Calculated properties

At the GGA-PBE level, ScYO3 [R3c] shows a cell volume V (hexagonal axes, 30 atoms) of 393.9 Å³.
According to GGA-PBEsol, Nb4B2SnP [P-6m2] has a volume of the conventional unit cell of 119.7 Å³, a number of atoms in the cell of 8 and a volume per atom of 14.96 Å³.
According to r2SCAN+rVV10, NaSrSb [P-62m] has a unit cell volume of 283.1 Å³, a number of formula units Z of 3 and a volume per atom of 31.46 Å³.
At the r2SCAN+SOC level, HfZrCuZn [P4mm] shows a unit-cell volume of 69.97 Å³ and a number of atoms in the cell of 4.
At the r2SCAN+D3(BJ)-ATM level, Ba2AgCuTe2F2 [P-4m2] shows a volume of the unit cell of 189.9 Å³, a number of atoms in the cell of 8 and a volume per atom of 23.73 Å³.
According to SevenNet-0 (machine-learned potential), In2Ga2PAs3 [Cm] has a volume of the conventional unit cell of 413.6 Å³, a number of formula units Z of 2 and a volume per atom of 25.85 Å³.
At the GGA-PBEsol level, CsBe4As3 [P4/mmm] shows a cell volume of 146.5 Å³ and a number of atoms in the cell of 8.
At the AM05 level, SrLa [Pm-3m] shows a unit cell volume of 84.32 Å³ and a number of formula units Z of 1.
At the r²SCAN level, TiWO5 [P-1] shows a conventional cell volume of 175.8 Å³, a number of atoms in the cell of 14 and a volume per atom of 12.56 Å³.
At the rVV10 level, TbN [Fm-3m] shows a conventional cell volume of 123.3 Å³, a number of formula units Z of 4 and a volume per atom of 15.41 Å³.
At the GGA-PBEsol level, C40 TaSi2 [P6422] shows a volume of the conventional unit cell of 128.7 Å³ and a number of atoms in the cell of 9.
According to r2SCAN+rVV10, Ir2Si3S3 [R-3] has a volume of the conventional unit cell (hexagonal axes) of 1624 Å³ and a number of atoms in the cell of 96.